DFT results

1. AlBAs2 (space group R3m, rhombohedral): PBEsol S at 298.15 K 90.40 J/(mol K)
2. tetragonal rutile SnO2: PBEsol orientation-averaged linear thermal expansion coefficient αL(300 K) 3.726 ppm/K, mean Gruneisen parameter ⟨γ⟩ (300 K) 0.815, CP(T = 300 K) 56.64 J/(mol K), S at 298.15 K 55.23 J/(mol K) [observed: linear thermal expansion coefficient = 4.19 10⁻⁶/K (tetragonal, 298 to 1273 K), Grüneisen parameter = 0.892 (rutile, 298 K, thermodynamic, from measured expansion, bulk modulus and heat capacity), heat capacity = 52.6 J/(mol K) (cassiterite, 298.15 K), standard entropy = 49 J/(mol K) (tetragonal, 298.15 K)]